Computed values

[DFT-r2SCAN] Ti6C3N2 (space group No. 12): distance between the nearest titanium and carbon atoms = 2.03 Å, distance between the nearest titanium and nitrogen atoms = 2.11 Å
[DFT-r2SCAN] intermetallic SrY2Ni4Ga2 (space group No. 12): distance between the nearest nickel and gallium atoms = 2.38 Å, distance between the nearest yttrium and nickel atoms = 2.84 Å, distance between the nearest strontium and nickel atoms = 2.87 Å
[DFT-r2SCAN] intermetallic Nb2FeCo3 (space group No. 194): distance between the nearest iron and cobalt atoms = 2.39 Å, distance between the nearest niobium and cobalt atoms = 2.70 Å
[r2SCAN+rVV10] nickel platinum telluride Ni2PtTe6 (space group No. 12): distance between the nearest nickel and tellurium atoms = 2.58 Å, distance between the nearest platinum and tellurium atoms = 2.68 Å
[DFT-r2SCAN] intermetallic Sc8Ta (space group No. 139): smallest scandium–scandium separation d_min = 3.04 Å, distance between the nearest scandium and tantalum atoms = 3.13 Å
[r2SCAN+rVV10] ZrGeTeSe3 (space group No. 36): distance between the nearest germanium and selenium atoms = 2.46 Å, distance between the nearest tellurium and selenium atoms = 2.55 Å, distance between the nearest zirconium and selenium atoms = 2.76 Å
[DFT-r2SCAN] intermetallic YMg3Sn6 (space group No. 11): smallest tin–tin separation d_min = 2.89 Å, distance between the nearest magnesium and tin atoms = 2.93 Å, distance between the nearest yttrium and tin atoms = 3.13 Å
[r2SCAN+rVV10] Y2SbTe (space group R3m): distance between the nearest yttrium and antimony atoms = 3.00 Å, distance between the nearest yttrium and tellurium atoms = 3.17 Å
[r2SCAN+rVV10] CsTeS2 (space group P2/c): distance between the nearest tellurium and sulfur atoms = 2.33 Å, distance between the nearest cesium and sulfur atoms = 3.49 Å
[DFT-r2SCAN] Sc6Ga2CO (space group Fm-3m): distance between the nearest scandium and carbon atoms = 2.19 Å, distance between the nearest scandium and oxygen atoms = 2.21 Å, distance between the nearest scandium and gallium atoms = 3.11 Å
[r2SCAN+rVV10] lithium manganese indium selenide LiMnIn4Se8 (space group No. 160): distance between the nearest lithium and selenium atoms = 2.49 Å, distance between the nearest manganese and selenium atoms = 2.58 Å, distance between the nearest indium and selenium atoms = 2.61 Å
[DFT-r2SCAN] scandium copper germanide Sc6Cu5Ge (space group No. 71): distance between the nearest scandium and copper atoms = 2.74 Å, distance between the nearest scandium and germanium atoms = 2.83 Å
[r2SCAN+rVV10] radium lead selenide Ra4PbSe5 (space group No. 79): distance between the nearest lead and selenium atoms = 2.84 Å, distance between the nearest radium and selenium atoms = 3.34 Å
[r2SCAN+rVV10] C16H28N10NiO10 (space group P-1): distance between the nearest oxygen and hydrogen atoms = 0.97 Å, distance between the nearest carbon and hydrogen atoms = 1.08 Å, distance between the nearest carbon and oxygen atoms = 1.25 Å, smallest nitrogen–nitrogen separation d_min = 1.31 Å, distance between the nearest carbon and nitrogen atoms = 1.33 Å, distance between the nearest nickel and oxygen atoms = 2.06 Å
[DFT-r2SCAN] gadolinium ruthenium boride GdRu2B2 (space group No. 70): distance between the nearest ruthenium and boron atoms = 2.06 Å, distance between the nearest gadolinium and boron atoms = 2.80 Å
[DFT-r2SCAN] ScAlSi (space group P-62m): distance between the nearest aluminum and silicon atoms = 2.55 Å, distance between the nearest scandium and silicon atoms = 2.64 Å